Computed values

| Formula | Symmetry | Theory | Result |
|---|---|---|---|
| ScTe5 | Cm | r2SCAN+rVV10 | elastic constant (C44) 10.2 GPa; elastic constant (C55) 12.2 GPa; elastic constant (C66) 21.9 GPa; elastic constant (C15) 4.2 GPa; elastic constant (C25) -0.5 GPa; elastic constant (C35) -0.7 GPa |
| Tl2Re3S6 | C2/c | r2SCAN | elastic constant (C11) 77.3 GPa; elastic constant (C12) 25.8 GPa; elastic constant (C13) 21.8 GPa; elastic constant (C22) 62.8 GPa; elastic constant (C23) 34.3 GPa; elastic constant (C33) 79.8 GPa |
| C7H8S | P2_1/c | r2SCAN+rVV10 | elastic constant (C11) 18.2 GPa; elastic constant (C12) 8.0 GPa; elastic constant (C13) 6.8 GPa; elastic constant (C22) 16.5 GPa; elastic constant (C23) 5.7 GPa; elastic constant (C33) 26.7 GPa |
| Mn5S8 | C2/m | r2SCAN | elastic constant (C11) 56.8 GPa; elastic constant (C12) 22.9 GPa; elastic constant (C13) 10.1 GPa; elastic constant (C22) 124 GPa; elastic constant (C23) 39.3 GPa; elastic constant (C33) 92.5 GPa |
| HfV2H4 | I4_1/a | r2SCAN | elastic constant (C16) 9.1 GPa |
| Cr2Ge2O7 | C2/m | r2SCAN+U | elastic constant (C44) 86.9 GPa; elastic constant (C55) 90.0 GPa; elastic constant (C66) 77.1 GPa; elastic constant (C15) 0.7 GPa; elastic constant (C25) 24.8 GPa; elastic constant (C35) -7.1 GPa |
| Co3Sn5Ge | C2/m | r2SCAN | elastic constant (C44) 41.1 GPa; elastic constant (C55) 57.0 GPa; elastic constant (C66) 33.1 GPa; elastic constant (C15) -26.0 GPa; elastic constant (C25) 27.9 GPa; elastic constant (C35) -23.0 GPa |
| BaGe2P2 | P4_2mc | r2SCAN | elastic constant (C11) 113 GPa; elastic constant (C12) 17.6 GPa; elastic constant (C13) 30.7 GPa; elastic constant (C33) 101 GPa; elastic constant (C44) 34.8 GPa; elastic constant (C66) 24.9 GPa |
| La8SiAs5 | I-4 | r2SCAN+rVV10 | elastic constant (C11) 121 GPa; elastic constant (C12) 37.0 GPa; elastic constant (C13) 39.0 GPa; elastic constant (C33) 121 GPa; elastic constant (C44) 28.0 GPa; elastic constant (C66) 28.1 GPa |
| Mg2PtSn2 | P-1 | r2SCAN | elastic constant (C11) 80.8 GPa; elastic constant (C12) 46.8 GPa; elastic constant (C13) 40.7 GPa; elastic constant (C22) 116 GPa; elastic constant (C23) 41.9 GPa; elastic constant (C33) 74.4 GPa |
| NbP3O9 | Cc | r2SCAN | elastic constant (C11) 80.3 GPa; elastic constant (C12) 36.3 GPa; elastic constant (C13) 20.8 GPa; elastic constant (C22) 101 GPa; elastic constant (C23) 31.4 GPa; elastic constant (C33) 58.5 GPa |
| La2PtSn4 | Amm2 | r2SCAN | elastic constant (C44) 35.9 GPa; elastic constant (C55) 38.7 GPa; elastic constant (C66) 39.0 GPa |
| HgZnO2 | R-3m | r2SCAN | elastic constant (C11) 147 GPa; elastic constant (C12) 69.6 GPa; elastic constant (C13) 82.6 GPa; elastic constant (C33) 414 GPa; elastic constant (C44) 0.2 GPa; elastic constant (C14) 3.1 GPa |
| Sr3PdSn3 | C2/m | r2SCAN | elastic constant (C11) 73.5 GPa; elastic constant (C12) 25.4 GPa; elastic constant (C13) 26.2 GPa; elastic constant (C22) 83.8 GPa; elastic constant (C23) 31.4 GPa; elastic constant (C33) 77.6 GPa |
| Ba2Pd2Zn3 | C2/m | r2SCAN | elastic constant (C46) 2.8 GPa |
| CoTi2O2(PO4)2 | P2_1/c | r2SCAN+U | elastic constant (C46) 6.3 GPa |